According to r²SCAN with the coupling to phonons, trigonal HfN4TaTi2 [P-3m1] has a Sommerfeld coefficient γ in r2SCAN of 7.71 mJ/(mol K²). According to r²SCAN with the coupling to phonons, orthorhombic AlC3Er3 [Pmma] has a Sommerfeld coefficient γ in r2SCAN of 5.93 mJ/(mol K²).